DFT results

- Ba2CrRuO6 (P63mc, hexagonal), transition: Curie: PBE force theorem paramagnetic Curie temperature θ_p (force theorem) -782 K, width of the magnon spectrum from force-theorem calculations 229 meV
- LiBaMn3N3 (P4/nmm, tetragonal), transition: Néel: PBE force theorem paramagnetic Curie temperature θ_p (force theorem) -3302 K